Crystal	Space group	Theory	Result
Sr2Ir3PtAs4	P-4m2	r2SCAN	shortest Ir–As distance 2.47 angstrom; shortest Pt–As distance 2.58 angstrom; shortest Sr–As distance 3.25 angstrom
TiPd2Au	Pmmn	r2SCAN	shortest Pd–Au distance 2.78 angstrom; shortest Ti–Pd distance 2.78 angstrom
AlGa₃Pt₄Ba₂	No. 115	r2SCAN	shortest Pt–Ga distance 2.56 angstrom; shortest Pt–Al distance 2.58 angstrom; shortest Ba–Pt distance 3.42 angstrom
ZrCs₂Cl₈	No. 12	r2SCAN+rVV10	nearest-neighbour Cl–Cl distance 2.03 angstrom; shortest Zr–Cl distance 2.45 angstrom; shortest Cs–Cl distance 3.44 angstrom
Ga₄Ir₃Ca	No. 123	r2SCAN	nearest-neighbour Ir–Ir distance 2.46 angstrom; shortest Ir–Ga distance 2.52 angstrom; shortest Ca–Ir distance 3.19 angstrom
RbHgAlF6	P312	r2SCAN	shortest Al–F distance 1.82 angstrom; shortest Hg–F distance 2.30 angstrom; shortest Rb–F distance 2.82 angstrom
V₅KS₈	No. 8	r2SCAN	shortest V–S distance 2.29 angstrom; shortest K–S distance 3.25 angstrom
SnInLaCa	No. 47	r2SCAN	shortest Ca–In distance 3.40 angstrom; shortest La–Sn distance 3.40 angstrom
Ca₅SrP₄	No. 12	r2SCAN+rVV10	shortest Ca–P distance 2.74 angstrom; shortest Sr–P distance 3.07 angstrom
Cu₂PbK₃F₉	No. 164	r2SCAN	shortest Cu–F distance 1.99 angstrom; shortest Pb–F distance 2.38 angstrom; shortest K–F distance 2.74 angstrom
Ce₂NaBr₆	No. 162	r2SCAN+U	shortest Ce–Br distance 3.00 angstrom; shortest Na–Br distance 3.04 angstrom
ScTl₄Cl₇	No. 12	r2SCAN+rVV10	shortest Sc–Cl distance 2.46 angstrom; shortest Tl–Cl distance 2.84 angstrom
Mn6Co5Ga	Cmmm	r2SCAN	shortest Mn–Co distance 2.45 angstrom; shortest Mn–Ga distance 2.58 angstrom
GaRhY₄	No. 15	r2SCAN	shortest Y–Rh distance 2.77 angstrom; shortest Y–Ga distance 3.05 angstrom
TaTlK₂Te₄	No. 82	r2SCAN+rVV10	shortest Ta–Te distance 2.61 angstrom; shortest Tl–Te distance 3.27 angstrom; shortest K–Te distance 3.38 angstrom
CoHoCsSe₃	No. 63	r2SCAN+rVV10	shortest Co–Se distance 2.40 angstrom; shortest Ho–Se distance 2.82 angstrom; shortest Cs–Se distance 3.59 angstrom
KRbTeO₃	No. 150	r2SCAN	shortest Te–O distance 1.86 angstrom; shortest K–O distance 2.68 angstrom; shortest Rb–O distance 3.03 angstrom
Sn₂CuPd₆	No. 136	r2SCAN	shortest Pd–Cu distance 2.59 angstrom; shortest Pd–Sn distance 2.69 angstrom
In2Ga7Sn	Cmmm	r2SCAN	nearest-neighbour Ga–Ga distance 2.72 angstrom; shortest In–Ga distance 2.79 angstrom; shortest Ga–Sn distance 3.01 angstrom
CeTe₃	No. 63	r2SCAN+rVV10	nearest-neighbour Te–Te distance 3.11 angstrom; shortest Ce–Te distance 3.24 angstrom
Al₁₁Ni₆La₅	No. 65	r2SCAN	shortest Ni–Al distance 2.45 angstrom; shortest La–Ni distance 2.77 angstrom; shortest La–Al distance 3.10 angstrom
Pd3Si	I-4	r2SCAN	shortest Pd–Si distance 2.41 angstrom
Ir₃HfSc₂	No. 123	r2SCAN	shortest Sc–Ir distance 2.78 angstrom; shortest Hf–Ir distance 2.79 angstrom
SrBiFeTiO6	R3	r2SCAN+U	shortest Ti–O distance 1.87 angstrom; shortest Fe–O distance 1.98 angstrom; shortest Bi–O distance 2.25 angstrom; shortest Sr–O distance 2.55 angstrom